First-principles data

hcp Ru | PBEsol+DMFT | Sommerfeld parameter γ 2.222 mJ/(mol K²); vs experiment: Sommerfeld coefficient = 2.8 mJ/(mol K²) (A3)
PdNiSrSi (R3m) | PBEsol+DMFT | Sommerfeld parameter γ 6.316 mJ/(mol K²)
Al₃Ni₂ (I4/mmm), -2.4% strain applied along the [100] axis | PBEsol+DMFT | Sommerfeld parameter γ 3.115 mJ/(mol K²)
VCo (P4/mmm) | PBEsol+DMFT | Sommerfeld parameter γ 7.244 mJ/(mol K²)
TiLaC (Pmmn) | PBEsol+DMFT | Sommerfeld parameter γ 9.096 mJ/(mol K²)
Fe₃W₂P (P6₃/mmc) | PBEsol+DMFT | Sommerfeld parameter γ 28.134 mJ/(mol K²)
MoV₂Se₂Te₄ (P3m1), fixed Nb₂MoSe₂Te₄ cell | PBEsol+DMFT | Sommerfeld parameter γ 41.688 mJ/(mol K²)
Fe6CN2 (P-31m), at 10 GPa | PBEsol+DMFT | Sommerfeld parameter γ 69.399 mJ/(mol K²)
IrTi (Cmcm), fixed VIr cell | PBEsol+DMFT | Sommerfeld parameter γ 4.130 mJ/(mol K²)
SnTiZr(100) surface (I4/mmm), thickness t = 7.9 Å | PBEsol+DMFT | Sommerfeld parameter γ 19.368 mJ/(mol K²)
SnNiRe (P4̄3m), at p = 10 GPa | PBEsol+DMFT | Sommerfeld parameter γ 8.691 mJ/(mol K²)
Co₂SrSiGe (I4mm), fixed SrRh₂SiGe cell | PBEsol+DMFT | Sommerfeld parameter γ 22.545 mJ/(mol K²)
Sr3Cu2O5 (Immm) | PBEsol+DMFT (remark: doubtful: the run may have ended in a false, metastable or unconverged electronic or spin state) | Sommerfeld parameter γ 21.54 mJ/(mol K²)
Pb₂Ir₃Co₃Ca₄ (R3̄m), (0001) in-plane biaxial strain of +2% | PBEsol+DMFT | Sommerfeld parameter γ 231.7 mJ/(mol K²)
Al₂CuRh₃ (P4/mmm) | PBEsol+DMFT | Sommerfeld parameter γ 7.458 mJ/(mol K²)
Pd3In2Sn3 (R-3m) | PBEsol+DMFT | Sommerfeld parameter γ 6.152 mJ/(mol K²)